HfTiSb in Pnma; r²SCAN; cell volume V 242.2 Å³; number of atoms in the cell 12
VGeP in I4mm; GGA-PBEsol; cell volume V 78.90 Å³; number of atoms in the cell 6
ordered Na₀.₅Li₀.₅YTe₂ in P2/m; r2SCAN+rVV10; cell volume V 238.7 Å³; number of atoms in the cell 8; volume per atom 29.84 Å³
Tl6RuO6 in R-3; r²SCAN; cell volume V (hexagonal axes) 708.6 Å³; number of formula units Z 3; volume per atom 18.17 Å³
NaSO₃F·H₂O in P2₁; r2SCAN+rVV10; cell volume V 212.2 Å³; number of formula units Z 2
ZrW3S7Se in P3m1; LDA; cell volume V (12 atoms) 212.0 Å³; volume per atom 17.67 Å³
Si₄H₁₁Cl₃ in P1; r2SCAN+D4; cell volume V 294.8 Å³; number of formula units Z 1
TlMnF6 in P-1; r2SCAN+U; cell volume V 111.5 Å³; number of atoms in the cell 8
Rb₂KScF₆ in R3; r²SCAN; cell volume V (hexagonal axes) 580.5 Å³; number of formula units Z 3; volume per atom 19.35 Å³
GaIn₃O₆ in Pm; MACE-MPA-0 (machine-learned potential); cell volume V 129.7 Å³; number of formula units Z 1
MnFe₂Al₂O₇ in Cc; PBE+U; cell volume V 632.6 Å³; number of atoms in the cell 48
sulvanite-type Cu₃NbTe₄; r²SCAN; cell volume V 211.6 Å³; number of atoms in the cell 8
Ba₃La₈EuF₃₂ in P1; PBE0; cell volume V (44 atoms) 645.0 Å³
SrSbO₃ in C2/m; LDA; cell volume V (Z = 4) 283.1 Å³
Ag₈Pb in I4/mmm; vdW-DF2; cell volume V (18 atoms) 390.0 Å³
ReFePt in P3m1; r²SCAN (remark: not the ground state; doubtful); cell volume V 42.44 Å³; number of formula units Z 1
Ga₃SbN₃As in P3m1; LDA; cell volume V 114.9 Å³; number of formula units Z 1
Pd3Al5 in Pmmm; r²SCAN; cell volume V 116.6 Å³; number of formula units Z 1; volume per atom 14.58 Å³
Bi₂O₂S in P3̄m1; GGA-PBEsol; cell volume V (5 atoms) 91.17 Å³; volume per atom 18.23 Å³
V2WTi in Fm-3m; GGA-PBEsol; cell volume V (Z = 4) 229.3 Å³
La₃LuSe₆ in Pnnm; revPBE+D3; cell volume V 1045 Å³; number of atoms in the cell 40; volume per atom 26.13 Å³
La2NiO4 in I4/mmm; GGA-PBEsol; cell volume V 181.7 Å³; number of atoms in the cell 14
ScHf₂Hg₂ in I4/mmm; r²SCAN; cell volume V (10 atoms) 213.8 Å³
C3Cl3N3 in C2/c; rVV10; cell volume V 599.3 Å³; number of formula units Z 4
MnB12CAs in Ima2; GGA-PBE; cell volume V (60 atoms) 499.8 Å³; volume per atom 8.330 Å³
Co₃Si in I4/mmm; PET-OMat-S (machine-learned potential); cell volume V 84.68 Å³; number of formula units Z 2
LaCo₂GeSi in I4mm; PET-OMat-S (machine-learned potential); cell volume V 167.0 Å³; number of formula units Z 2
LiMgHg₅ in P4/mmm; GGA-PBEsol; cell volume V (Z = 1) 153.5 Å³
Zn₂CuAg₁₂ in Immm; MACE-MPA-0 (machine-learned potential); cell volume V (Z = 2) 516.7 Å³
PaMnSi₂ in P2₁/m; r²SCAN; cell volume V (8 atoms) 131.0 Å³; volume per atom 16.37 Å³
Cu₃SbTe₄ in I4̄2m; AM05; cell volume V (16 atoms) 443.9 Å³; volume per atom 27.74 Å³
Eu₂W₃O₁₂ in C2/c; HSEsol; cell volume V 926.8 Å³; number of atoms in the cell 68